Simulation summary

PBEsol+DMFT predicts that RuNi3Cu4 in Cmm2 has an electronic heat capacity coefficient γ of 43.320 mJ/(mol K²). PBEsol+DMFT predicts that CoPtNi₅ in R3m, No. 160 has an electronic heat capacity coefficient γ of 114.17 mJ/(mol K²). PBEsol+DMFT gives Mg₂Co₃Ga in R-3m, No. 166 an electronic heat capacity coefficient γ of 95.10 mJ/(mol K²). PBEsol+DMFT gives Cr₃Pd₂ in Fmmm, No. 69 an electronic heat capacity coefficient γ of 14.635 mJ/(mol K²). PBEsol+DMFT gives the (010) surface of TiWB₂ in Pmc2₁, No. 26 (4.5-Å-thick slab) an electronic heat capacity coefficient γ of 4.352 mJ/(mol K²). PBEsol+DMFT predicts that Zr3NiO in Cmcm (+1% biaxial strain in the (001) plane) has an electronic heat capacity coefficient γ of 8.945 mJ/(mol K²). PBEsol+DMFT predicts that the (10-11) surface of ruthenium (Ru) (4.1-Å-thick slab) has an electronic heat capacity coefficient γ of 3.300 mJ/(mol K²). PBEsol+DMFT gives Fe₄IrIn₅ in P4/mmm, No. 123 an electronic heat capacity coefficient γ of 148.8 mJ/(mol K²). PBEsol+DMFT predicts that Nb₅Fe in P4/mmm, No. 123 (ε_biax = +0.8% in the (001) plane) has an electronic heat capacity coefficient γ of 20.214 mJ/(mol K²). PBEsol+DMFT gives V₅S₄ in I4/m, No. 87 an electronic heat capacity coefficient γ of 18.972 mJ/(mol K²). PBEsol+DMFT predicts that Ta₂IrCo₃Ni₂ in Cmmm, No. 65 has an electronic heat capacity coefficient γ of 38.608 mJ/(mol K²). PBEsol+DMFT gives CoIr₂Pd₂ in I4/mmm, No. 139 an electronic heat capacity coefficient γ of 30.185 mJ/(mol K²). PBEsol+DMFT predicts that h-zirconium ruthenium phosphide (ZrRuP) in P-62m, No. 189 has an electronic heat capacity coefficient γ of 6.237 mJ/(mol K²). PBEsol+DMFT gives LiRh₂Ge in Fm-3m, No. 225 an electronic heat capacity coefficient γ of 2.712 mJ/(mol K²). PBEsol+DMFT predicts that Sr₃Cr₂O₈ in C2, No. 5 has an electronic heat capacity coefficient γ of 75.82 mJ/(mol K²). PBEsol+DMFT predicts that Ti₂S in P-3m1, No. 164 has an electronic heat capacity coefficient γ of 3.675 mJ/(mol K²). PBEsol+DMFT gives Fe₆In₂Sn₃Pb in Imm2, No. 44 (remark: not the ground state) an electronic heat capacity coefficient γ of 434.3 mJ/(mol K²). PBEsol+DMFT predicts that WRuAl₂ in Cmcm, No. 63 has an electronic heat capacity coefficient γ of 8.224 mJ/(mol K²). PBEsol+DMFT gives SrMn₂Al₉ in P6/mmm, No. 191 an electronic heat capacity coefficient γ of 72.28 mJ/(mol K²). PBEsol+DMFT gives cubic perovskite SrNbO₃ an electronic heat capacity coefficient γ of 4.190 mJ/(mol K²). PBEsol+DMFT gives WV₂MoSe₈ in Cm, No. 8 an electronic heat capacity coefficient γ of 18.22 mJ/(mol K²). PBEsol+DMFT gives delta′-NbN in P63/mmc (+3.38% shear strain between [0001] and [1-100]) an electronic heat capacity coefficient γ of 1.064 mJ/(mol K²). As measured, unstrained NbN (phase not stated) has a Sommerfeld coefficient of 2.6 mJ/(mol K²) (low-temperature specific heat). PBEsol+DMFT predicts that the (100) surface of YNiSiN in P4/nmm (7.2 Å film) has an electronic heat capacity coefficient γ of 6.356 mJ/(mol K²). PBEsol+DMFT gives Sc₂Ni₉Ga in P4/mmm, No. 123 an electronic heat capacity coefficient γ of 52.01 mJ/(mol K²).